Compound & Symmetry & Case & Functional & Remark & Result \\
\hline
intermetallic YHf$_3$Al$_8$ & R3m, No. 160 & - & DFT (r2SCAN) & - & L* 82; a* value -1; CIE 1976 b* coordinate 2; CIELAB chroma 2 \\
intermetallic VCuZn & I4mm, No. 107 & - & DFT (r2SCAN) & - & unscreened plasma frequency 4.48 eV; Fermi velocity v$_F$ (rms) 4.91 ×10⁵ m/s; ρ$_{0λ}$ product 12.9 ×10⁻¹⁶ Ω m²; smallest principal plasma frequency 3.21 eV; ω$_p$,max 5.00 eV; product of bulk resistivity and mean free path (ρ$_{0λ}$) along the optimal axis 10.5 ×10⁻¹⁶ Ω m² \\
KHgRu2O8 & P-1 & - & DFT (r2SCAN) & - & theoretical band gap E$_g$ 0.1 eV \\
C$_{18}$H$_{24}$CdN$_{10}$O$_6$ & P-1, No. 2 & - & r2SCAN+rVV10 & - & energy separation ΔE to the next valence band 0.06 eV \\
Li2Ta2O3F6 & P3121 & - & hybrid DFT (HSE06) & - & theoretical band gap E$_g$ 5.5 eV \\
Ge$_2$O$_6$Ti(110) surface & C2/c, No. 15 & - & DFT (r2SCAN) & - & γ$_{surf}$ 0.6 J/m2 \\
Ca$_4$MgN$_6$Si$_2$ & Fddd, No. 70 & N-site O, 32h site at (0.09, 0.37, 0.45) & r2SCAN with HSE06 band edges & further charges may be stable & number of unpaired spins in charge state +1 0.00; number of unpaired spins in charge state 0 1 \\
BaPd2Au3 & P6/mmm & - & DFT (r2SCAN) & - & free-carrier plasma energy without interband screening 4.93 eV; smallest principal value of unscreened ħω_p 4.74 eV; plasmonic quality factor −ε$_1$/ε$_2$ at 633 nm 0.28; solar-weighted absorptance of an optically thick sample 45 %; daylight transmittance of a 10 nm film 32 %; average interband ε₂ between 800 and 2500 nm 16 \\